Simulation summary

Calculations on Rb2SiH6 (space group Fm-3m) with OFR2 yield a volume of the conventional unit cell (36 atoms) of 514.2 Å³.
With PBE, we obtain for C3Li2N3NaO3 (space group Cm, No. 8) a volume of the conventional unit cell (Z = 2) of 301.9 Å³.
With revTPSS, we obtain for Cd2PbSSeTe (space group I4mm, No. 107) a volume of the conventional unit cell of 306.6 Å³ and a number of formula units Z of 2.
Calculations on CsMn2P2 (space group I4/mmm) with PW91 yield a volume of the conventional unit cell of 215.3 Å³, a number of formula units Z of 2 and a volume per atom of 21.53 Å³.
With AM05, we obtain for Pt (space group Fm-3m, No. 225) a volume of the conventional unit cell (4 atoms) of 59.58 Å³.
With HSE06, we obtain for AsGa4NP2 (space group Pmm2, No. 25) a volume of the conventional unit cell (8 atoms) of 146.5 Å³.
Calculations on Ca2CoH5 (space group I4mm, No. 107) with r2SCAN yield a volume of the conventional unit cell of 171.4 Å³ and a number of formula units Z of 2.
With PBE, we obtain for ClO12P3Pb5 (space group P6_3/m, No. 176) a volume of the conventional unit cell (Z = 2) of 667.0 Å³.
With r2SCAN, we obtain for BiLiNa2O4 (space group Fmmm, No. 69) a volume of the conventional unit cell (Z = 4) of 401.4 Å³ and a volume per atom of 12.54 Å³.
With PET-OMat-S (machine-learned potential), we obtain for CoSiTa (space group Cmcm, No. 63) a volume of the conventional unit cell of 160.0 Å³ and a number of atoms in the cell of 12.
With LDA, we obtain for ideal beta-cristobalite O2Si a volume of the conventional unit cell (24 atoms) of 405.3 Å³.
With r2SCAN, we obtain for Co4Ir (space group I4/m) a volume of the conventional unit cell (Z = 2) of 117.8 Å³.
Calculations on In3Si2Y (space group P6/mmm, No. 191) with PBEsol yield a volume of the conventional unit cell of 137.7 Å³ and a number of formula units Z of 1.
With PBEsol, we obtain for ordered Ga0.5Al0.5N (space group R3m, No. 160) a volume of the conventional unit cell (hexagonal axes) of 262.2 Å³ and a number of atoms in the cell of 24.
With PBE, we obtain for BiGe2LiO6 (space group P4/mmm, No. 123) a volume of the conventional unit cell of 109.3 Å³ and a number of atoms in the cell of 10.
Calculations on CuAl3O6 (space group R-3) with r2SCAN+U yield a volume of the conventional unit cell (hexagonal axes, Z = 6) of 525.0 Å³.
Calculations on cubic Laves phase Al2Ce with PBE yield a volume of the conventional unit cell (24 atoms) of 504.2 Å³.
Calculations on ZrTiS3Se (space group P3m1) with r2SCAN+D3(BJ) yield a volume of the conventional unit cell of 129.1 Å³ and a number of formula units Z of 1.
With WC, we obtain for antiperovskite OPbSr3 a volume of the conventional unit cell of 134.7 Å³ and a number of atoms in the cell of 5.
Calculations on CoNi3SiV3 (space group Pm, No. 6) with PBEsol yield a volume of the conventional unit cell of 91.37 Å³ and a number of atoms in the cell of 8.
With PBE, we obtain for Ba2O6TiZr (space group P4mm, No. 99) a volume of the conventional unit cell of 144.6 Å³ and a number of formula units Z of 1.
Calculations on AgCaF6Tl (space group P4_2nm, No. 102) with r2SCAN yield a volume of the conventional unit cell (Z = 2) of 295.9 Å³ and a volume per atom of 16.44 Å³.
Calculations on BaPt2Au4 (space group I4/mmm) with r2SCAN yield a volume of the conventional unit cell (14 atoms) of 277.5 Å³ and a volume per atom of 19.82 Å³.
Calculations on GaIn2Sb5Sc2 (space group Imm2, No. 44) with PBE yield a volume of the conventional unit cell (20 atoms) of 704.9 Å³.